At the r²SCAN+U level, the strontium aluminum vanadium oxide Sr<sub>2</sub>AlV<sub>11</sub>O<sub>22</sub> (#38) shows an E above hull of 15 meV atom⁻¹ and a density of 4.87 g cm⁻³. At the r²SCAN level, the barium neptunium zirconium oxide Ba<sub>2</sub>NpZrO<sub>6</sub> (#12) shows an E above hull of 11 meV atom⁻¹, a cohesive energy of the solid of 6.62 eV atom⁻¹, a density of 7.28 g cm⁻³ and an E<sub>form</sub> (SOC) of -3.506 eV atom⁻¹. At the r²SCAN+rVV10 level, the Cs-Zn-Bi compound Cs<sub>4</sub>ZnBi<sub>2</sub> (#20) shows an E above hull of 0.0 meV atom⁻¹, a cohesive energy of the solid of 1.94 eV atom⁻¹, a density of 4.93 g cm⁻³ and an E<sub>form</sub> (SOC) of -0.518 eV atom⁻¹. According to r²SCAN+rVV10, the potassium sodium silver chloride K<sub>2</sub>NaAgCl<sub>4</sub> (#74) has an E above hull of 27 meV atom⁻¹, a cohesive energy of the solid of 3.25 eV atom⁻¹ and a density of 2.89 g cm⁻³. At the r²SCAN+U level, NiMn2O4 (Imma) shows an E above hull of 17 meV atom⁻¹ and a density of 5.21 g cm⁻³. At the r²SCAN level, wadsleyite (magnesium orthosilicate) (#74) shows an E above hull of 38 meV atom⁻¹, a cohesive energy of the solid of 5.82 eV atom⁻¹ and a density of 3.47 g cm⁻³. In the lab, it shows a density of 3.47 g/cm³ (β, 298 K). According to r²SCAN+rVV10, the cadmium beryllium telluride CdBeTe<sub>2</sub> (#26) has an E above hull of 40 meV atom⁻¹, a cohesive energy of the solid of 3.01 eV atom⁻¹, a density of 5.59 g cm⁻³ and an E<sub>form</sub> (SOC) of -0.440 eV atom⁻¹. At the r²SCAN+rVV10 level, Na<sub>2</sub>Al<sub>2</sub>Te<sub>3</sub>S (#5) shows an E above hull of 17 meV atom⁻¹, a cohesive energy of the solid of 3.49 eV atom⁻¹, a density of 3.59 g cm⁻³ and an E<sub>form</sub> (SOC) of -0.940 eV atom⁻¹. At the r²SCAN level, RhPaTiO6 (P42nm) shows an E above hull of 57 meV atom⁻¹, a cohesive energy of the solid of 6.52 eV atom⁻¹, a density of 7.30 g cm⁻³ and an E<sub>form</sub> (SOC) of -2.812 eV atom⁻¹. According to r²SCAN+U, EuCrAmSnO<sub>6</sub> (#216) (remark: One compound that might be among its lowest competing phases, EuCr4Am3O12 (structure by analogy, space group Pm, with 20 atoms in its primitive cell), went uncalculated, so the energy above the hull may be too low) has an E above hull of 127 meV atom⁻¹. According to r²SCAN, the strontium zinc arsenide SrZn<sub>2</sub>As<sub>2</sub> (#139) has an E above hull of 78 meV atom⁻¹, a cohesive energy of the solid of 2.83 eV atom⁻¹ and a density of 5.62 g cm⁻³. At the r²SCAN level, the potassium lithium palladium oxide K<sub>2</sub>Li<sub>2</sub>PdO<sub>4</sub> (#12) shows an E above hull of 0.0 meV atom⁻¹, a cohesive energy of the solid of 3.69 eV atom⁻¹ and a density of 4.06 g cm⁻³.